With hybrid DFT (HSE06), we obtain for tetragonal copper cadmium germanium selenide a calculated energy separation between the highest filled and lowest empty states of 0.922 eV.